Simulation summary

Within HSE06, substitutional Mg on Ge or Si sites at the Ge/Si0.25Ge0.75(001) interface (1.59 x 10^14 cm^-2) (remark: the alloy is an ordered stand-in) is found to have an E(solute at interface) − E(solute in bulk Si0.25Ge0.75) of -0.18 eV, an energy change on moving the impurity from bulk germanium to the interface of 0.03 eV and an energy to move the impurity from the Si0.25Ge0.75 interior to the germanium interior of -0.21 eV. A neutral Se-on-S antisite (site 3 of 3) in Mg2Cd6S3Se5 (space group Cm) (32-atom cell, from the pure elements) was studied in r2SCAN, where its ΔEf equals 0.14 eV.